Calculated properties

Q: What does r²SCAN+rVV10 give for rhombohedral KBiS2 (potassium bismuth sulfide) (space group R-3m, no. 166) (T = 300 K)?
A: The size of cubic forces relative to harmonic forces in per cent for classical thermal motion is 22, the 4ph percentage of the scattering rate of heat-carrying modes is 14 and the 100 × κ_C/(κ_P + κ_C) is 10.

Task: estimate the r²SCAN result for Ru13Ir3 (space group P4/mmm).
Answer: magnetization M 0.83 μ_B/atom

Q: What does HSE06 give for a random mixed crystal of CuGa0.625Al0.375Te2 (space group I-42d, no. 122)?
A: The energy gap to the conduction band edge at the zone-boundary point k = (0.5, 0.5, 0) is 1.74 eV and the conduction band edge near k = (0.06, 0, 1) relative to the VBM is 1.88 eV.

Q: What does r²SCAN give for cubic MnCr2Se2S2 (space group F-43m, no. 216)?
A: The magnetization M is 0.86 μ_B/atom.
Experiment gives MnCr2Se2S2 (spinel, Fd-3m) a saturation moment per atom of 0.369 μB (1.5 K, extrapolated to zero field, magnetization).